AlAs/Ge0.96875Si0.03125 heterostructure, strained to GaAs (110) by HSE06 + SOC (remark: this method failed a lab check: barrier for electrons) -> electron barrier from the first layer into the second -0.002 eV
Ge0.90625Si0.09375/Ge0.375Si0.625 heterostructure, strained to Ge0.90625Si0.09375 (001) by HSE06 + SOC -> electron barrier from the first layer into the second -0.448 eV, hole barrier from the first layer into the second 0.301 eV, theoretical first layer's gap 0.811 eV, theoretical second layer's gap 0.664 eV
β-Ga2O3/β-Ga0.75Al1.25O3 heterostructure, strained to β-Ga2O3 (010) by a dielectric-dependent hybrid + SOC -> electron barrier from the first layer into the second 1.270 eV, theoretical first layer's gap 5.041 eV, theoretical second layer's gap 6.367 eV
Si0.34375Ge0.5625Sn0.09375/Ge0.4375Si0.5625 heterostructure, strained to Ge (001) by HSE06 + SOC -> electron barrier from the first layer into the second -0.375 eV, hole barrier from the first layer into the second 0.172 eV, theoretical first layer's gap 0.843 eV, theoretical second layer's gap 0.640 eV